{"compound": "LiSrSb", "space_group": "P4/nmm", "method": "HSE06 hybrid DFT", "volume of the unit cell (6 atoms) [Å³]": 166.2}
{"compound": "BaZnGeO4", "space_group": "P1", "method": "r2SCAN meta-GGA", "volume of the unit cell (14 atoms) [Å³]": 220.5, "volume per atom [Å³]": 15.75}
{"compound": "K2H2Se", "space_group": "C2/c", "method": "r2SCAN meta-GGA", "unit cell volume [Å³]": 456.2, "number of formula units Z": 4}
{"compound": "rocksalt titanium nitride", "space_group": "Fm-3m", "method": "DFT (PBE)", "volume of the conventional unit cell [Å³]": 76.94, "number of formula units Z": 4, "volume per atom [Å³]": 9.617}
{"compound": "TaW2", "space_group": "P6_3/mmc", "method": "EAM (force field)", "conventional cell volume [Å³]": 213.3, "number of atoms in the cell": 12}
{"compound": "Y5Ni2Bi", "space_group": "I4/mcm", "method": "PET-OMAD-S (machine-learned potential)", "unit cell volume (32 atoms) [Å³]": 774.5}
{"compound": "NaCoGeO4", "space_group": "P6222", "method": "PBE+U", "conventional cell volume [Å³]": 325.5, "number of formula units Z": 3, "volume per atom [Å³]": 15.50}
{"compound": "Li2TaO3", "space_group": "Immm", "method": "r2SCAN meta-GGA", "conventional cell volume [Å³]": 109.4, "number of atoms in the cell": 12, "volume per atom [Å³]": 9.116}
{"compound": "alpha-sodium disulfide", "method": "DFT (PBEsol)", "unit cell volume [Å³]": 263.0, "number of atoms in the cell": 12}
{"compound": "Li7O2I3", "space_group": "I4/mmm", "method": "r2SCAN meta-GGA", "volume of the conventional unit cell [Å³]": 400.3, "number of formula units Z": 2}
{"compound": "GeSi", "space_group": "P-3m1", "method": "r2SCAN meta-GGA", "unit cell volume [Å³]": 85.48, "number of formula units Z": 2}
{"compound": "In3AlN4", "space_group": "Pm", "method": "SevenNet-0 (machine-learned potential)", "conventional cell volume [Å³]": 116.8, "number of formula units Z": 1}
{"compound": "HfTiZnIn", "space_group": "P4mm", "method": "r2SCAN meta-GGA", "cell volume [Å³]": 73.96, "number of atoms in the cell": 4}
{"compound": "InGa2P2As", "space_group": "I-4m2", "method": "PET-OMat-S (machine-learned potential)", "cell volume [Å³]": 283.7, "number of formula units Z": 2}
{"compound": "AgAsCO", "space_group": "P2_1/m", "method": "DFT-LDA", "conventional cell volume [Å³]": 151.2, "number of atoms in the cell": 8}
{"compound": "BaPdSi3", "space_group": "I-4m2", "method": "r2SCAN meta-GGA", "unit cell volume (Z = 2) [Å³]": 198.4, "volume per atom [Å³]": 19.84}
{"compound": "CrCu3Si8P12", "space_group": "P1", "method": "HSEsol", "cell volume V [Å³]": 428.6, "number of atoms in the cell": 24}
{"compound": "Y2Pd8GaAl", "space_group": "Cmmm", "method": "PET-OMat-S (machine-learned potential)", "unit cell volume (24 atoms) [Å³]": 426.4}
{"compound": "rocksalt yttrium nitride", "space_group": "Fm-3m", "method": "r2SCAN meta-GGA", "cell volume [Å³]": 117.4, "number of formula units Z": 4, "volume per atom [Å³]": 14.67}
{"compound": "Y5AgS4", "space_group": "C2/m", "method": "r2SCAN meta-GGA", "conventional cell volume (Z = 2) [Å³]": 442.2, "volume per atom [Å³]": 22.11}
{"compound": "Na5Sb5P6H2", "space_group": "Cm", "method": "PET-OMat-S (machine-learned potential)", "unit cell volume [Å³]": 853.7, "number of formula units Z": 2, "volume per atom [Å³]": 23.71}
{"compound": "IrB4", "space_group": "R-3m", "method": "r2SCAN meta-GGA", "unit cell volume (hexagonal axes) [Å³]": 125.8, "number of formula units Z": 3, "volume per atom [Å³]": 8.389}
{"compound": "TiVNi2Si2Ge2", "space_group": "Fmmm", "method": "MACE-MPA-0 (machine-learned potential)", "remark": "doubtful: it relaxed to a cell whose proportions differ from the given one's by over 8%", "volume of the conventional unit cell [Å³]": 416.6, "number of atoms in the cell": 32}
{"compound": "LiScAs2O7", "space_group": "C2", "method": "vdW-DF-C09", "unit-cell volume [Å³]": 275.0, "number of formula units Z": 2}
{"compound": "Li2TiO2", "space_group": "P3m1", "method": "r2SCAN meta-GGA", "cell volume V (Z = 1) [Å³]": 55.65, "volume per atom [Å³]": 11.13}
{"compound": "Al2(HPO4)(H2PO4)(PO4)", "space_group": "P1", "method": "r2SCAN meta-GGA", "conventional cell volume (Z = 1) [Å³]": 263.8}
{"compound": "calcium orthogermanate (Ca2GeO4)", "space_group": "Cmcm", "method": "r2SCAN0", "cell volume V [Å³]": 386.7, "number of formula units Z": 4, "volume per atom [Å³]": 13.81}
{"compound": "Ti2WOs", "space_group": "Fm-3m", "method": "r2SCAN meta-GGA", "volume of the conventional unit cell (Z = 4) [Å³]": 241.9, "volume per atom [Å³]": 15.12}
{"compound": "TmAu2", "space_group": "I4/mmm", "method": "HSEsol", "unit cell volume (6 atoms) [Å³]": 116.6}
{"compound": "B3N2As", "space_group": "I-4m2", "method": "r2SCAN meta-GGA", "cell volume V (12 atoms) [Å³]": 98.35}
{"compound": "Hg2GeTe4", "space_group": "I-42m", "method": "r2SCAN meta-GGA", "unit cell volume [Å³]": 492.6, "number of atoms in the cell": 14}
{"compound": "CaMo2O4", "space_group": "Pnma", "method": "r2SCAN+U", "cell volume [Å³]": 334.0, "number of formula units Z": 4}